Computed values

Crystal; Symmetry; Case; Theory; Remark; Result
β-silicon nitride; -; C dopant on a Si site complexed with O in an interstitial position; r2SCAN meta-GGA; "C_Si–O_i can rearrange into a lower defect; the host may rearrange around O_i(-2)"; pair binding energy ((C_Si-O_i)²⁻ formed from C_Si⁰ + O_i²⁻, positive if bound) 1.20 eV
monoclinic ZrO2; P21/c; Ge on Zr's site next to Hf on Zr's site; r2SCAN meta-GGA; -; "pair binding energy ((Ge_Zr-Hf_Zr)⁺ formed from Ge_Zr⁺ + Hf_Zr⁰, positive if bound) 0.03 eV; pair binding energy ((Ge_Zr-Hf_Zr)⁰ formed from Ge_Zr⁰ + Hf_Zr⁰, positive if bound) 0.01 eV; pair binding energy ((Ge_Zr-Hf_Zr)²⁻ formed from Ge_Zr²⁻ + Hf_Zr⁰, positive if bound) 0.02 eV"
ferroelectric orthorhombic hafnia; -; Mg dopant on a Hf site complexed with a Si dopant on a Hf site; PBE0; "the host may rearrange around Mg_Hf–Si_Hf(0); the host may rearrange around Mg_Hf(0)"; pair binding energy ((Mg_Hf-Si_Hf)⁰ formed from Mg_Hf⁰ + Si_Hf⁰, positive if bound) 1.68 eV
alpha-quartz SiO2; P3221; Hf on Si's site next to interstitial K; HSE06 hybrid DFT; the host may rearrange around Hf_Si–K_i(0); pair binding energy (neutral defects, positive if bound) 0.96 eV
zinc-blende SiGe; F-43m; P on Si's site next to interstitial F, an ordered alloy; r2SCAN meta-GGA; "P_Si–F_i(+2) can rearrange into a lower defect; P_Si(+1) can rearrange into a lower defect; F_i(+1) can rearrange into a lower defect; F_i can rearrange into a lower defect"; pair binding energy ((P_Si-F_i)²⁺ formed from P_Si⁺ + F_i⁺, positive if bound) -0.26 eV
cuprite copper(I) oxide; -; Zn dopant on a Cu site complexed with a Zn dopant on a Cu site; r2SCAN meta-GGA; the host may rearrange around Zn_Cu–Zn_Cu(-1); pair binding energy ((Zn_Cu-Zn_Cu)⁻ formed from Zn_Cu⁻ + Zn_Cu⁰, positive if bound) 0.91 eV
HfZrO4; Pc; Sc on Hf's site next to Si on Hf's site, an ordered alloy; r2SCAN meta-GGA; some electrons of Sc_Hf–Si_Hf(-2) may be the host's own; pair binding energy ((Sc_Hf-Si_Hf)²⁻ formed from Sc_Hf⁻ + Si_Hf⁻, positive if bound) 0.05 eV
sapphire (aluminum oxide); -; O vacancy complexed with the O vacancy; r2SCAN meta-GGA; -; "pair binding energy ((V_O-V_O)⁴⁺ formed from V_O²⁺ + V_O²⁺, positive if bound) -0.73 eV; pair binding energy ((V_O-V_O)²⁺ formed from V_O⁺ + V_O⁺, positive if bound) 0.21 eV; pair binding energy ((V_O-V_O)⁺ formed from V_O⁰ + V_O⁺, positive if bound) 0.64 eV; pair binding energy ((V_O-V_O)⁰ formed from V_O⁰ + V_O⁰, positive if bound) 0.39 eV; pair binding energy ((V_O-V_O)⁻ formed from V_O⁻ + V_O⁰, positive if bound) 1.17 eV; pair binding energy ((V_O-V_O)²⁻ formed from V_O²⁻ + V_O⁰, positive if bound) 1.55 eV"
InGaZnO4; P2/m; Sn on Ga's site next to W on In's site, an ordered alloy; PBE0; Sn_Ga–W_In(+2) can rearrange into a lower defect; pair binding energy ((Sn_Ga-W_In)²⁺ formed from Sn_Ga⁺ + W_In⁺, positive if bound) -0.28 eV
GaN (gallium(III) nitride); -; Li dopant on a Ga site complexed with the N vacancy; HSE06 hybrid DFT; -; "pair binding energy ((Li_Ga-V_N)⁺ formed from Li_Ga⁰ + V_N⁺, positive if bound) 2.78 eV; pair binding energy ((Li_Ga-V_N)⁻ formed from Li_Ga²⁻ + V_N⁺, positive if bound) 1.97 eV"
c-boron nitride; -; C dopant on a B site complexed with a C dopant on a N site; PBE0; -; "pair binding energy ((C_B-C_N)⁺ formed from C_B⁺ + C_N⁰, positive if bound) 1.15 eV; pair binding energy ((C_B-C_N)⁰ formed from C_B⁺ + C_N⁻, positive if bound) 2.07 eV"
4H-silicon carbide; -; C antisite on the Si site complexed with an O dopant on a C site; HSE06 hybrid DFT; -; "pair binding energy (p-type limit, EF = Ev, positive if bound) 1.47 eV; pair binding energy (EF = Ev + Eg/2, positive if bound) 1.74 eV; pair binding energy (n-type limit, EF = Ec, positive if bound) 2.10 eV; pair binding energy (neutral defects, positive if bound) 2.10 eV"
GaAs (gallium(III) arsenide); -; B dopant on a Ga site complexed with a Zn dopant on a Ga site; HSE06 hybrid DFT; -; pair binding energy ((B_Ga-Zn_Ga)⁻ formed from B_Ga⁰ + Zn_Ga⁻, positive if bound) 0.03 eV
AlN (aluminum nitride); -; C dopant on a N site complexed with a Ge dopant on an Al site; r2SCAN meta-GGA; -; "pair binding energy ((C_N-Ge_Al)⁺ formed from C_N⁰ + Ge_Al⁺, positive if bound) 0.69 eV; pair binding energy ((C_N-Ge_Al)⁰ formed from C_N⁻ + Ge_Al⁺, positive if bound) 1.47 eV; pair binding energy ((C_N-Ge_Al)²⁻ formed from C_N⁻ + Ge_Al⁻, positive if bound) 0.16 eV"
rhombohedral LAO; -; Ca dopant on a La site complexed with a Si dopant on an Al site; HSE06 hybrid DFT; -; pair binding energy (neutral defects, positive if bound) 5.23 eV
Si2N2O (disilicon dinitride oxide); No. 36; Al dopant on a Si site complexed with H in an interstitial position; HSE06 hybrid DFT; -; "pair binding energy (p-type limit, EF = Ev, positive if bound) 0.44 eV; pair binding energy (EF = Ev + Eg/2, positive if bound) 1.24 eV; pair binding energy (n-type limit, EF = Ec, positive if bound) -0.63 eV; pair binding energy (neutral defects, positive if bound) 4.87 eV"